{"formula": "HfMgZn4", "sg": "Pmma, No. 51", "xc": "GGA-PBE", "cell volume (12 atoms) [Å³]": 198.9}
{"formula": "AgCd2InS4", "sg": "Pmn2_1, No. 31", "xc": "r²SCAN+rVV10", "cell volume (Z = 2) [Å³]": 394.1}
{"formula": "LiMgCd3InO6", "sg": "Fdd2, No. 43", "xc": "r²SCAN", "cell volume [Å³]": 1133, "number of formula units Z": 8}
{"formula": "Ba4As2S", "sg": "Fd-3m, No. 227", "xc": "r²SCAN-L", "cell volume (56 atoms) [Å³]": 2448}
{"formula": "La2FeIr4Ge3", "sg": "P-4m2, No. 115", "xc": "r²SCAN", "remark": "not the ground state", "cell volume (Z = 1) [Å³]": 184.9}
{"formula": "Ca2Ga5Al3", "sg": "P-4m2", "xc": "r²SCAN", "cell volume [Å³]": 203.0, "number of formula units Z": 1}
{"formula": "Rh2PdAl", "sg": "I4/mmm, No. 139", "xc": "GGA-PBEsol", "cell volume (8 atoms) [Å³]": 110.3}
{"formula": "ordered Cd0.2Zn0.8S", "sg": "R3m, No. 160", "xc": "Stillinger-Weber (force field)", "cell volume (hexagonal axes) [Å³]": 621.7, "number of atoms in the cell": 30, "volume per atom [Å³]": 20.72}
{"formula": "CaGeN2", "sg": "P2_12_12_1, No. 19", "xc": "r²SCAN", "cell volume [Å³]": 208.8, "number of formula units Z": 4}
{"formula": "indium monoantimonide", "sg": "R-3m, No. 166", "xc": "r²SCAN+rVV10", "cell volume (hexagonal axes, 24 atoms) [Å³]": 840.5}
{"formula": "BaSeS3", "sg": "P2_1/m, No. 11", "xc": "SevenNet-l3i5 (machine-learned potential)", "cell volume (10 atoms) [Å³]": 290.1}
{"formula": "Cu10MgO2(PO4)6", "sg": "P-1, No. 2", "xc": "r²SCAN", "cell volume (Z = 1) [Å³]": 493.2, "volume per atom [Å³]": 11.47}
{"formula": "Eu4PtPd", "sg": "C2/m", "xc": "HISS", "cell volume [Å³]": 462.4, "number of atoms in the cell": 12}
{"formula": "SrN3Cl", "sg": "P2_1/m, No. 11", "xc": "vdW-DF-cx", "cell volume (Z = 2) [Å³]": 165.3}
{"formula": "C3H4BN2Cl3", "sg": "P-1", "xc": "r²SCAN+rVV10", "cell volume [Å³]": 339.0, "number of formula units Z": 2}
{"formula": "SrCaFeTaO6", "sg": "F-43m, No. 216", "xc": "GGA-PBEsol", "cell volume [Å³]": 486.6, "number of atoms in the cell": 40}
{"formula": "ScCa2TaO6", "sg": "Pmm2, No. 25", "xc": "GGA-PBEsol", "cell volume [Å³]": 130.4, "number of formula units Z": 1}
{"formula": "Mn3NbO8", "sg": "P2, No. 3", "xc": "HSE", "cell volume [Å³]": 118.8, "number of atoms in the cell": 12}
{"formula": "Ga4Al3NSb6", "sg": "R3m, No. 160", "xc": "PET-MAD-S 1.6 (machine-learned potential)", "cell volume (hexagonal axes) [Å³]": 1108, "number of atoms in the cell": 42, "volume per atom [Å³]": 26.37}
{"formula": "Pd2AuCuSn4", "sg": "P-31m, No. 162", "xc": "r²SCAN", "cell volume [Å³]": 489.3, "number of atoms in the cell": 24, "volume per atom [Å³]": 20.39}
{"formula": "In4AsBi3", "sg": "R3m, No. 160", "xc": "r²SCAN", "cell volume (hexagonal axes) [Å³]": 862.0, "number of atoms in the cell": 24, "volume per atom [Å³]": 35.92}
{"formula": "SrCO3·H2O", "sg": "Cmcm, No. 63", "xc": "r²SCAN+rVV10", "cell volume [Å³]": 374.1, "number of atoms in the cell": 32}
{"formula": "CoPtGeSi", "sg": "Pmn2_1, No. 31", "xc": "PET-OMat-S (machine-learned potential)", "cell volume [Å³]": 114.9, "number of atoms in the cell": 8}
{"formula": "InSc2N3", "sg": "Cmcm", "xc": "GGA-PBEsol", "cell volume (Z = 4) [Å³]": 327.9}